Calculated properties

crystal  space group  case  theory  remark  result
IrGe  Pnma, no. 62  -  r²SCAN  -  elastic constant (C44) 72.0 GPa; elastic constant (C55) 77.0 GPa; elastic constant (C66) 96.9 GPa
Sr6Al7O16  I-43d, no. 220  (211) surface plane, top layer O, then SrO2 and, on the other side, top layer O, then O and Sr  r²SCAN  -  mean surface energy 1.14 J/m²; mean tensile surface stress averaged over directions 0.4 N/m
Ba2LuTaO6  Fm-3m  neutral O vacancy, O-rich  r²SCAN  -  unrelaxed formation energy 6.98 eV; change of net moment 0.0 μB
Mg6PtAg3  P21/m, no. 11  -  r²SCAN  -  computed band gap 0.00 eV
Fe14GaGe  Cmmm, no. 65  -  r²SCAN  -  site moments (Ga) -0.12 μB; site moments (Ge) -0.11 μB
YZn12 in contact with SiGe(110)  -  -  r²SCAN with HSE06 band edges  this method failed its lab check  electron barrier 0.67 eV; hole barrier 0.36 eV
Li2TiF6  P42/mnm  -  r²SCAN  -  mean phonon frequency (Li) 329 cm-1; mean phonon frequency (Ti) 360 cm-1; mean phonon frequency (F) 302 cm-1
LaAuInGa2  -  (100)-cut slab, ~9 Å slab cut parallel to {100} of the tetragonal parent structure, with Al occupying the outermost Ga sites  PBEsol  -  density of states within about 0.2 eV of the Fermi level 0.674 states/eV per atom
BaCuAs  P-6m2, no. 187  -  r²SCAN+rVV10  -  electron density of states mass 10 m_e; effective density of conduction states at 300 K 8.1e+20 per cm³; distance to the next conduction band 1.47 eV; hole mass 0.27 m_e; hole density of states mass 0.53 m_e; effective density of valence states at 300 K 9.7e+18 per cm³
NaDyS2  R-3m  -  PBEsol  -  lowest optical phonon at the zone centre (negative if imaginary) 121.8 cm⁻¹
ordered WNbGe1.5Si2.5  P4mm, no. 99  -  PBEsol  -  bulk modulus 194 GPa
ordered CdSe0.25S0.75  R3m, no. 160  F atom occupying a Se lattice site  DD-RSH-CAM  further charges may be stable  transition level above valence band (+1/-1) 2.19 eV; transition level below conduction band (+1/-1) 0.03 eV
Fe3TiN4  I-42m, no. 121  -  r²SCAN  -  shear modulus 61 GPa; Young's modulus 162 GPa
α-quartz SiO2  P3221  B on Si's site  r²SCAN with HSE06 band edges  further charges may be stable  zero phonon line (electron capture at charge 0) 4.86 eV; relaxation energy (electron capture at charge 0) 1.53 eV; mean phonon energy (electron capture at charge 0) 103 meV; lower bound on the Huang Rhys factor (electron capture at charge 0) 14.9; classical barrier to nonradiative capture (electron capture at charge 0) 1.80 eV; emission peak if radiative (electron capture at charge 0) 3.32 eV
Na2Fe3Cl8  R-3, no. 148  -  r²SCAN+U  -  energy above hull 0.0 meV/atom; density 2.74 g/cm³
EuCd2I6  P-31m, no. 162  -  r²SCAN+rVV10  -  volume 38.9 Å³ per atom